Simulation summary

When C7H16AgN3O4 (P-1) is calculated with r2SCAN+rVV10 shifted to the HSE06 gap, the refractive index n (λ → ∞) is 1.68, the electronic part of the relative permittivity (εel) is 2.82, the real part of the complex refractive index at 589 nm is 1.70, the long-wavelength refractive-index anisotropy is 0.096, the birefringence Δn at 589 nm is 0.103 and the Abbe number (νd) is 49.
We ran r2SCAN+rVV10 shifted to the HSE06 gap on Ba6AsSe3S2 (C2/m) and found that its refractive index n (λ → ∞) is 2.29, its electronic part of the relative permittivity (εel) is 5.24, its real part of the complex refractive index at 589 nm is 2.42, its long-wavelength refractive-index anisotropy is 0.045, its birefringence Δn at 589 nm is 0.178 and its photon energy at which the direct absorption coefficient reaches 1 μm⁻¹ is 1.21 eV.
When Sr2Ni(SeO3)2Cl2 (P21/c) is calculated with r2SCAN+U shifted to the HSE06 gap, the refractive index n (λ → ∞) is 1.84, the electronic part of the relative permittivity (εel) is 3.39, the real part of the complex refractive index at 589 nm is 1.87, the long-wavelength refractive-index anisotropy is 0.082, the birefringence Δn at 589 nm is 0.088 and the Abbe number (νd) is 42.
We ran r2SCAN+U shifted to the HSE06 gap on LiCrSi2O6 pyroxene (C2/c) and found that its refractive index n (λ → ∞) is 1.73, its electronic part of the relative permittivity (εel) is 2.99, its real part of the complex refractive index at 589 nm is 1.75, its long-wavelength refractive-index anisotropy is 0.007, its birefringence Δn at 589 nm is 0.008 and its Abbe number (νd) is 54.